r²SCAN run on Cd4SF6 (P42/nmc) finished: nearest-neighbour Cd–F distance = 2.26 Å, nearest-neighbour Cd–S distance = 2.46 Å
r2SCAN+rVV10 run on KAuTe (P63/mmc) finished: nearest-neighbour Au–Te distance = 2.71 Å, nearest-neighbour K–Au distance = 3.61 Å
r2SCAN+rVV10 run on monoclinic Au2Br2Cs6O (C2/m, #12) finished: nearest-neighbour Cs–O distance = 2.82 Å, nearest-neighbour Cs–Br distance = 3.51 Å, nearest-neighbour Cs–Au distance = 3.54 Å
r2SCAN+U run on cubic Mo2O4Zn (Fd-3m, #227) finished: nearest-neighbour Zn–O distance = 1.98 Å, nearest-neighbour Mo–O distance = 2.14 Å
r²SCAN run on triclinic O12Tm4Zr3 (P-1, #2) finished: nearest-neighbour Zr–O distance = 2.05 Å, nearest-neighbour Tm–O distance = 2.18 Å
r²SCAN run on tetragonal B2CoV2 (P4/mbm, #127) finished: smallest boron–boron separation d_min = 1.76 Å, nearest-neighbour Co–B distance = 2.23 Å, nearest-neighbour V–B distance = 2.24 Å
r2SCAN+rVV10 run on monoclinic MgNa2Se6Zr2 (C2/m, #12) finished: nearest-neighbour Zr–Se distance = 2.69 Å, nearest-neighbour Mg–Se distance = 2.74 Å, nearest-neighbour Na–Se distance = 2.94 Å
r²SCAN run on BaAu2In (R-3m) finished: nearest-neighbour Au–In distance = 2.84 Å, nearest-neighbour Ba–Au distance = 3.43 Å
r2SCAN+rVV10 run on TlYI4 (C2/m) finished: nearest-neighbour Y–I distance = 2.98 Å, nearest-neighbour Tl–I distance = 3.46 Å
r²SCAN run on tetragonal Ag5Ga2Sr2 (P4/mmm, #123) finished: smallest gallium–gallium separation d_min = 2.61 Å, nearest-neighbour Ag–Ga distance = 2.62 Å, smallest silver–silver separation d_min = 3.13 Å, nearest-neighbour Sr–Ag distance = 3.13 Å
r²SCAN run on orthorhombic AlPd2Pt8 (Immm, #71) finished: nearest-neighbour Pd–Pt distance = 2.65 Å, nearest-neighbour Pt–Al distance = 2.70 Å, smallest platinum–platinum separation d_min = 2.71 Å
r²SCAN run on orthorhombic GeSr2Zn3 (Pmm2, #25) finished: nearest-neighbour Zn–Ge distance = 2.50 Å, smallest zinc–zinc separation d_min = 2.55 Å, nearest-neighbour Sr–Zn distance = 3.35 Å
r2SCAN+rVV10 run on triclinic Br6CuI2Rb (P-1, #2) finished: nearest-neighbour Cu–Br distance = 2.32 Å, nearest-neighbour I–Br distance = 2.62 Å, nearest-neighbour Rb–Br distance = 3.49 Å
r2SCAN+U+rVV10 run on triclinic Cl3CuNa (P-1, #2) finished: nearest-neighbour Cu–Cl distance = 2.27 Å, nearest-neighbour Na–Cl distance = 2.68 Å
r²SCAN run on orthorhombic S4Sc2Sn (Cmcm, #63) finished: nearest-neighbour Sc–S distance = 2.54 Å, nearest-neighbour Sn–S distance = 2.67 Å
r²SCAN run on orthorhombic AgIn2Sr (Cmcm, #63) finished: nearest-neighbour Ag–In distance = 2.91 Å, nearest-neighbour Sr–Ag distance = 3.25 Å
r2SCAN+U run on orthorhombic LaMn2O5 (Pbam, #55) finished: nearest-neighbour Mn–O distance = 1.88 Å, nearest-neighbour La–O distance = 2.41 Å
r²SCAN run on rhombohedral BaNiSn2 (R-3m, #166) finished: nearest-neighbour Ni–Sn distance = 2.67 Å, nearest-neighbour Ba–Sn distance = 3.50 Å
r²SCAN run on tetragonal NiSi2Ti2 (P4/mbm, #127) finished: nearest-neighbour Ni–Si distance = 2.31 Å, nearest-neighbour Ti–Si distance = 2.53 Å
r²SCAN run on TaCo4Ga3 (I4/mmm) finished: nearest-neighbour Co–Ga distance = 2.50 Å, nearest-neighbour Ta–Co distance = 2.54 Å
r²SCAN run on monoclinic CuIrRh4 (C2/m, #12) finished: smallest rhodium–rhodium separation d_min = 2.63 Å, nearest-neighbour Rh–Cu distance = 2.66 Å, nearest-neighbour Rh–Ir distance = 2.67 Å
r²SCAN run on tetragonal InNb3 (P4/mmm, #123) finished: smallest niobium–niobium separation d_min = 2.84 Å, nearest-neighbour Nb–In distance = 2.98 Å
r2SCAN+U run on triclinic CrMn2O6Zn (P1, #1) finished: nearest-neighbour Mn–O distance = 1.89 Å, nearest-neighbour Cr–O distance = 1.95 Å, nearest-neighbour Zn–O distance = 1.96 Å
r2SCAN+U run on monoclinic O10P3V2 (P21/m, #11) finished: nearest-neighbour P–O distance = 1.49 Å, nearest-neighbour V–O distance = 1.98 Å
r2SCAN+rVV10 run on cubic Cl6Cs2LiSc (Fm-3m, #225) finished: nearest-neighbour Sc–Cl distance = 2.49 Å, nearest-neighbour Li–Cl distance = 2.60 Å, nearest-neighbour Cs–Cl distance = 3.60 Å
r²SCAN run on hexagonal Ir3Sc2Si (P63/mmc, #194) finished: nearest-neighbour Ir–Si distance = 2.47 Å, nearest-neighbour Sc–Ir distance = 2.81 Å
r²SCAN run on BaCu2Ag (R-3m) finished: nearest-neighbour Cu–Ag distance = 2.60 Å, nearest-neighbour Ba–Cu distance = 3.09 Å
r²SCAN run on tetragonal Ir4La2MnSi3 (P-4m2, #115) finished: nearest-neighbour Ir–Si distance = 2.44 Å, nearest-neighbour Mn–Ir distance = 2.50 Å, nearest-neighbour La–Ir distance = 3.18 Å
r²SCAN run on hexagonal GaNi6Ta (P-6m2, #187) finished: smallest nickel–nickel separation d_min = 2.46 Å, nearest-neighbour Ni–Ga distance = 2.54 Å, nearest-neighbour Ta–Ni distance = 2.54 Å
r²SCAN run on Ba2CaReO6 (Fm-3m) finished: nearest-neighbour Re–O distance = 1.92 Å, nearest-neighbour Ca–O distance = 2.27 Å, nearest-neighbour Ba–O distance = 2.97 Å
r2SCAN+rVV10 run on orthorhombic BrI3Rb4 (Cmmm, #65) finished: nearest-neighbour Rb–Br distance = 3.51 Å, nearest-neighbour Rb–I distance = 3.60 Å
r2SCAN+rVV10 run on trigonal Cl6Hg2RbU (P-3m1, #164) finished: nearest-neighbour U–Cl distance = 2.53 Å, nearest-neighbour Rb–Cl distance = 3.29 Å, nearest-neighbour Hg–Cl distance = 3.91 Å